DFT results

Crystal & Space group & Functional & Result \\
\hline
LiAcBe2H8 & P-3 & DFT-r2SCAN & electron eff. mass (ab plane) 1.0 m_0; m_e*[001] 2.3 m_0 \\
C9H11N3O4 & P21 & r²SCAN+rVV10 & m_e* along a 3.1 m_0; electron effective mass along [010] 17 m_0; electron effective mass perpendicular to the ab plane 43 m_0 \\
NaNd(SO₄)₂ & P1̄ & DFT-r2SCAN & electron effective mass at 25° from the a axis 1.8 m_0; electron effective mass at 20° from [101] 2.2 m_0; effective mass of electrons (21° from the normal to the a–c plane) 3.8 m_0 \\
RbNa₂AlH₆ & R3 & DFT-r2SCAN & electron eff. mass (ab plane) 0.54 m_0; m_e*[001] 0.49 m_0 \\